DFT results

Formula  Symmetry  Theory  Result
Au6Ga2Ge  C2/m  r²SCAN  D(EF) with spin-orbit interaction 0.32 per eV per atom
F8 Pd2 Sr1  C2/m  r²SCAN  shear modulus 13.7 GPa; Young's modulus E 36.6 GPa; Poisson ratio (ν) 0.33; volumetric mass density 4.53 g/cm^3; bulk modulus under hydrostatic loading 22.8 GPa; AU 14